Computed values

| crystal | symmetry | method | result |
|---|---|---|---|
| Ca<sub>3</sub>Mg<sub>2</sub>In | #65 | r2SCAN meta-GGA | imaginary dielectric function ε<sub>2</sub> (interband only) at 3 eV 5.6; imaginary dielectric function ε<sub>2</sub> (interband only) at 5 eV 2.1 |
| HfNiP | #187 | r2SCAN meta-GGA | imaginary dielectric function ε<sub>2</sub> (interband only) at 3 eV 13; imaginary dielectric function ε<sub>2</sub> (interband only) at 5 eV 12 |
| SrRhPdP<sub>2</sub> | #119 | r2SCAN meta-GGA | imaginary dielectric function ε<sub>2</sub> (interband only) at 0.5 eV 41; imaginary dielectric function ε<sub>2</sub> (interband only) at 0.75 eV 32; imaginary dielectric function ε<sub>2</sub> (interband only) at 1 eV 23; imaginary dielectric function ε<sub>2</sub> (interband only) at 1.25 eV 18; imaginary dielectric function ε<sub>2</sub> (interband only) at 1.5 eV 18; imaginary dielectric function ε<sub>2</sub> (interband only) at 2 eV 12 |
| Y<sub>2</sub>ScIn<sub>9</sub> | #123 | r2SCAN meta-GGA | imaginary dielectric function ε<sub>2</sub> (interband only) at 3 eV 12; imaginary dielectric function ε<sub>2</sub> (interband only) at 5 eV 7.2 |
| ScNb<sub>4</sub>Ru<sub>5</sub> | #123 | r2SCAN meta-GGA | imaginary dielectric function ε<sub>2</sub> (interband only) at 3 eV 27; imaginary dielectric function ε<sub>2</sub> (interband only) at 5 eV 18 |
| Ni<sub>6</sub>GaB<sub>2</sub> | #71 | r2SCAN meta-GGA | imaginary dielectric function ε<sub>2</sub> (interband only) at 0.5 eV 115; imaginary dielectric function ε<sub>2</sub> (interband only) at 0.75 eV 72; imaginary dielectric function ε<sub>2</sub> (interband only) at 1 eV 49; imaginary dielectric function ε<sub>2</sub> (interband only) at 1.25 eV 33; imaginary dielectric function ε<sub>2</sub> (interband only) at 1.5 eV 26; imaginary dielectric function ε<sub>2</sub> (interband only) at 2 eV 22 |
| Sr<sub>2</sub>AlSi<sub>2</sub> | #12 | r2SCAN meta-GGA | imaginary dielectric function ε<sub>2</sub> (interband only) at 0.5 eV 34; imaginary dielectric function ε<sub>2</sub> (interband only) at 0.75 eV 25; imaginary dielectric function ε<sub>2</sub> (interband only) at 1 eV 14; imaginary dielectric function ε<sub>2</sub> (interband only) at 1.25 eV 8.8; imaginary dielectric function ε<sub>2</sub> (interband only) at 1.5 eV 8.3; imaginary dielectric function ε<sub>2</sub> (interband only) at 2 eV 11 |
| Ba3AlGe3 | Imm2 | r2SCAN meta-GGA | imaginary dielectric function ε<sub>2</sub> (interband only) at 3 eV 14; imaginary dielectric function ε<sub>2</sub> (interband only) at 5 eV 6.4 |
| Ca<sub>5</sub>Ag<sub>2</sub>Sn | #140 | r2SCAN meta-GGA | imaginary dielectric function ε<sub>2</sub> (interband only) at 0.5 eV 94; imaginary dielectric function ε<sub>2</sub> (interband only) at 0.75 eV 49; imaginary dielectric function ε<sub>2</sub> (interband only) at 1 eV 21; imaginary dielectric function ε<sub>2</sub> (interband only) at 1.25 eV 14; imaginary dielectric function ε<sub>2</sub> (interband only) at 1.5 eV 15; imaginary dielectric function ε<sub>2</sub> (interband only) at 2 eV 13 |
| SrPdGa | #62 | r2SCAN meta-GGA | imaginary dielectric function ε<sub>2</sub> (interband only) at 0.5 eV 61; imaginary dielectric function ε<sub>2</sub> (interband only) at 0.75 eV 42; imaginary dielectric function ε<sub>2</sub> (interband only) at 1 eV 32; imaginary dielectric function ε<sub>2</sub> (interband only) at 1.25 eV 24; imaginary dielectric function ε<sub>2</sub> (interband only) at 1.5 eV 18; imaginary dielectric function ε<sub>2</sub> (interband only) at 2 eV 15 |
| PdPt<sub>2</sub>Au | #166 | r2SCAN meta-GGA | imaginary dielectric function ε<sub>2</sub> (interband only) at 0.5 eV 127; imaginary dielectric function ε<sub>2</sub> (interband only) at 0.75 eV 66; imaginary dielectric function ε<sub>2</sub> (interband only) at 1 eV 38; imaginary dielectric function ε<sub>2</sub> (interband only) at 1.25 eV 29; imaginary dielectric function ε<sub>2</sub> (interband only) at 1.5 eV 25; imaginary dielectric function ε<sub>2</sub> (interband only) at 2 eV 18 |
| Cs<sub>2</sub>NaCaF<sub>6</sub> | #225 | r2SCAN meta-GGA | imaginary dielectric function ε<sub>2</sub> (interband only) at 0.5 eV 2.9; imaginary dielectric function ε<sub>2</sub> (interband only) at 0.75 eV 0.50; imaginary dielectric function ε<sub>2</sub> (interband only) at 1 eV 0.42; imaginary dielectric function ε<sub>2</sub> (interband only) at 1.25 eV 0.03; imaginary dielectric function ε<sub>2</sub> (interband only) at 1.5 eV 0.01; imaginary dielectric function ε<sub>2</sub> (interband only) at 2 eV 0.00 |
| YPdZn | #12 | r2SCAN meta-GGA | imaginary dielectric function ε<sub>2</sub> (interband only) at 0.5 eV 77; imaginary dielectric function ε<sub>2</sub> (interband only) at 0.75 eV 51; imaginary dielectric function ε<sub>2</sub> (interband only) at 1 eV 36; imaginary dielectric function ε<sub>2</sub> (interband only) at 1.25 eV 31; imaginary dielectric function ε<sub>2</sub> (interband only) at 1.5 eV 24; imaginary dielectric function ε<sub>2</sub> (interband only) at 2 eV 11 |
| Mg<sub>2</sub>InGa | #225 | r2SCAN meta-GGA | imaginary dielectric function ε<sub>2</sub> (interband only) at 3 eV 9.9; imaginary dielectric function ε<sub>2</sub> (interband only) at 5 eV 1.2 |
| NiCu | #166 | r2SCAN meta-GGA | imaginary dielectric function ε<sub>2</sub> (interband only) at 3 eV 9.6; imaginary dielectric function ε<sub>2</sub> (interband only) at 5 eV 4.1 |
| Hf<sub>2</sub>MoIr | #225 | r2SCAN meta-GGA | imaginary dielectric function ε<sub>2</sub> (interband only) at 0.5 eV 45; imaginary dielectric function ε<sub>2</sub> (interband only) at 0.75 eV 30; imaginary dielectric function ε<sub>2</sub> (interband only) at 1 eV 19; imaginary dielectric function ε<sub>2</sub> (interband only) at 1.25 eV 14; imaginary dielectric function ε<sub>2</sub> (interband only) at 1.5 eV 17; imaginary dielectric function ε<sub>2</sub> (interband only) at 2 eV 23 |
| La3PSe2 | C2/c | r2SCAN+rVV10 | imaginary dielectric function ε<sub>2</sub> (interband only) at 3 eV 3.5; imaginary dielectric function ε<sub>2</sub> (interband only) at 5 eV 6.7 |
| Sc<sub>6</sub>MnSn<sub>2</sub> | #189 | r2SCAN meta-GGA | imaginary dielectric function ε<sub>2</sub> (interband only) at 0.5 eV 30; imaginary dielectric function ε<sub>2</sub> (interband only) at 0.75 eV 32; imaginary dielectric function ε<sub>2</sub> (interband only) at 1 eV 31; imaginary dielectric function ε<sub>2</sub> (interband only) at 1.25 eV 26; imaginary dielectric function ε<sub>2</sub> (interband only) at 1.5 eV 18; imaginary dielectric function ε<sub>2</sub> (interband only) at 2 eV 13 |
| Sc3MgCu2 | P4/mmm | r2SCAN meta-GGA | imaginary dielectric function ε<sub>2</sub> (interband only) at 3 eV 7.0; imaginary dielectric function ε<sub>2</sub> (interband only) at 5 eV 6.6 |
| Y6GeTe5 | C2/m | r2SCAN+rVV10 | imaginary dielectric function ε<sub>2</sub> (interband only) at 0.5 eV 37; imaginary dielectric function ε<sub>2</sub> (interband only) at 0.75 eV 23; imaginary dielectric function ε<sub>2</sub> (interband only) at 1 eV 8.2; imaginary dielectric function ε<sub>2</sub> (interband only) at 1.25 eV 4.1; imaginary dielectric function ε<sub>2</sub> (interband only) at 1.5 eV 2.9; imaginary dielectric function ε<sub>2</sub> (interband only) at 2 eV 4.0 |
| BaAuZn<sub>3</sub> | #107 | r2SCAN meta-GGA | imaginary dielectric function ε<sub>2</sub> (interband only) at 3 eV 8.5; imaginary dielectric function ε<sub>2</sub> (interband only) at 5 eV 5.1 |
| Ca<sub>2</sub>Ag<sub>3</sub>Ga<sub>4</sub>Al | #115 | r2SCAN meta-GGA | imaginary dielectric function ε<sub>2</sub> (interband only) at 3 eV 12; imaginary dielectric function ε<sub>2</sub> (interband only) at 5 eV 4.8 |
| Ti<sub>10</sub>Si<sub>3</sub>As<sub>3</sub> | #189 | r2SCAN meta-GGA | imaginary dielectric function ε<sub>2</sub> (interband only) at 3 eV 11; imaginary dielectric function ε<sub>2</sub> (interband only) at 5 eV 10 |
| NiPt<sub>2</sub> | #71 | r2SCAN meta-GGA | imaginary dielectric function ε<sub>2</sub> (interband only) at 3 eV 11; imaginary dielectric function ε<sub>2</sub> (interband only) at 5 eV 5.1 |
| SrIrAl | #129 | r2SCAN meta-GGA | imaginary dielectric function ε<sub>2</sub> (interband only) at 3 eV 13; imaginary dielectric function ε<sub>2</sub> (interband only) at 5 eV 4.7 |
| LuCuAl | #189 | r2SCAN meta-GGA | imaginary dielectric function ε<sub>2</sub> (interband only) at 0.5 eV 48; imaginary dielectric function ε<sub>2</sub> (interband only) at 0.75 eV 40; imaginary dielectric function ε<sub>2</sub> (interband only) at 1 eV 29; imaginary dielectric function ε<sub>2</sub> (interband only) at 1.25 eV 23; imaginary dielectric function ε<sub>2</sub> (interband only) at 1.5 eV 23; imaginary dielectric function ε<sub>2</sub> (interband only) at 2 eV 17 |
| Nd<sub>2</sub>MgCu<sub>2</sub> | #127 | r2SCAN meta-GGA | imaginary dielectric function ε<sub>2</sub> (interband only) at 0.5 eV 82; imaginary dielectric function ε<sub>2</sub> (interband only) at 0.75 eV 61; imaginary dielectric function ε<sub>2</sub> (interband only) at 1 eV 40; imaginary dielectric function ε<sub>2</sub> (interband only) at 1.25 eV 28; imaginary dielectric function ε<sub>2</sub> (interband only) at 1.5 eV 19; imaginary dielectric function ε<sub>2</sub> (interband only) at 2 eV 14 |
| Na<sub>8</sub>BaSr<sub>3</sub> | #156 | r2SCAN meta-GGA | imaginary dielectric function ε<sub>2</sub> (interband only) at 0.5 eV 72; imaginary dielectric function ε<sub>2</sub> (interband only) at 0.75 eV 28; imaginary dielectric function ε<sub>2</sub> (interband only) at 1 eV 14; imaginary dielectric function ε<sub>2</sub> (interband only) at 1.25 eV 7.9; imaginary dielectric function ε<sub>2</sub> (interband only) at 1.5 eV 5.0; imaginary dielectric function ε<sub>2</sub> (interband only) at 2 eV 2.3 |
| LaNi<sub>2</sub>Ge<sub>3</sub> | #139 | r2SCAN meta-GGA | imaginary dielectric function ε<sub>2</sub> (interband only) at 3 eV 13; imaginary dielectric function ε<sub>2</sub> (interband only) at 5 eV 9.8 |
| Zr<sub>6</sub>AgO | #2 | r2SCAN meta-GGA | imaginary dielectric function ε<sub>2</sub> (interband only) at 0.5 eV 73; imaginary dielectric function ε<sub>2</sub> (interband only) at 0.75 eV 48; imaginary dielectric function ε<sub>2</sub> (interband only) at 1 eV 36; imaginary dielectric function ε<sub>2</sub> (interband only) at 1.25 eV 32; imaginary dielectric function ε<sub>2</sub> (interband only) at 1.5 eV 27; imaginary dielectric function ε<sub>2</sub> (interband only) at 2 eV 21 |
| Sc2VRu3 | Cmmm | r2SCAN meta-GGA | imaginary dielectric function ε<sub>2</sub> (interband only) at 0.5 eV 28; imaginary dielectric function ε<sub>2</sub> (interband only) at 0.75 eV 23; imaginary dielectric function ε<sub>2</sub> (interband only) at 1 eV 15; imaginary dielectric function ε<sub>2</sub> (interband only) at 1.25 eV 18; imaginary dielectric function ε<sub>2</sub> (interband only) at 1.5 eV 31; imaginary dielectric function ε<sub>2</sub> (interband only) at 2 eV 38 |
| InSnSb | #186 | r2SCAN+rVV10 | imaginary dielectric function ε<sub>2</sub> (interband only) at 3 eV 14; imaginary dielectric function ε<sub>2</sub> (interband only) at 5 eV 4.0 |